Simulation summary

formula  space group  theory  remark  result  measured
Ga2MoO6  P4_2/mnm  r2SCAN + SOC  The undoped crystal's own electrons and holes change the coefficient by 10 μV/K or more up to 10¹⁸ per cm³ at 900 K, and the second set's often at heavier doping and lower temperature too. Those values hang on the gap, and on giving electrons and holes the same relaxation time. r2SCAN usually makes a gap too narrow. HSE06 gives these bands a gap of 2.00 eV  Seebeck coefficient S (undoped, DOS scattering, 600 K) -698 uV/K; Seebeck coefficient S (undoped, DOS scattering, 900 K) -484 uV/K  -
SiO2  P1  B3PW91  -  calculated bandgap energy 8.07 eV  SiO2 (quartz, P3121): band gap 9.0 eV (approximate)
La2Pt  Pnma  r2SCAN meta-GGA  -  ρλ along the worst axis 30.5 ×10⁻¹⁶ Ω m²  -
fcc Al(100) on top of cubic RbF(100), fit 2  -  r2SCAN+rVV10  this method failed a lab check: work of separation  work of separation (WoS) 0.408 J/m²  -
C12H16Cs2N12O16Zn  C2/m  HSE06 hybrid DFT  -  calculated smallest direct gap 6.17 eV; calculated SOC-corrected band gap 6.17 eV  -
Ba2Pt3Sn5  Ibam  r2SCAN meta-GGA  -  volume 25.4 Å³ per atom  -
hexagonal YCu5(10-10) on top of wolframite InNbO4(010)  -  r2SCAN+rVV10  -  closest atomic contact across the interface 2.11 Å; interface dipole -0.166 eV  -
Na6AgBr8  Fm-3m  r2SCAN+rVV10  -  Ag 4d electron count per atom (filled states) 9.7; centroid of the occupied Ag 4d PDOS (EF = 0) -3.20 eV; Br 4p electron count per atom (filled states) 5.7; centroid of the occupied Br 4p PDOS (EF = 0) -1.88 eV  -
Ga4GeSe7  Pc  r2SCAN+rVV10  -  distance between the nearest gallium and selenium atoms 2.34 Å; distance between the nearest germanium and selenium atoms 2.58 Å  -
Ta8W  I4/mmm  r2SCAN meta-GGA  -  electronic DOS at the Fermi energy 1.09 per eV per atom  -
NaAgGa2O4  I-4  HSE06 hybrid DFT  -  calculated smallest direct gap 2.87 eV; calculated SOC-corrected band gap 2.41 eV  -
CdZnSn2As4  I-4  r2SCAN+rVV10  -  average frequency weighted by the Cd partial VDOS 104 1/cm; average frequency weighted by the Zn partial VDOS 142 1/cm; average frequency weighted by the Sn partial VDOS 135 1/cm; average frequency weighted by the As partial VDOS 171 1/cm  -